DFT results

Nb₅Mo₄Ir in P4/mmm was studied in r²SCAN, where its interband part of Im ε(ω) at a photon energy of 0.5 eV equals 154, its interband part of Im ε(ω) at a photon energy of 0.75 eV equals 77, its interband part of Im ε(ω) at a photon energy of 1 eV equals 60, its interband part of Im ε(ω) at a photon energy of 1.25 eV equals 48, its interband part of Im ε(ω) at a photon energy of 1.5 eV equals 41 and its interband part of Im ε(ω) at a photon energy of 2 eV equals 26.

The (011) surface of Y5ScIn6 in Immm (ending in In over Y) was studied in r²SCAN, where its work function Φ equals 3.49 eV.

Within PET-OMAD-S (machine-learned potential), PdTeO₄ in C2/c (remark: without LO-TO splitting) is found to have a highest optical phonon frequency at Γ of 636 cm-1.

ScAl₅N₆ in P3m1 was studied in PET-OMAD-S (machine-learned potential), where its lowest zone-center optical phonon frequency (negative if imaginary) equals 89.75 cm-1, its mean phonon thermal conductivity κ_ph at a temperature of 300 K equals 100.2 W/mK, its phonon thermal conductivity perpendicular to the c-axis at room temperature equals 127.5 W/mK, its lattice thermal conductivity κ_L along c at room temperature equals 45.48 W/mK and its κ_l,avg (300 K, no isotope scattering) equals 100.3 W/mK.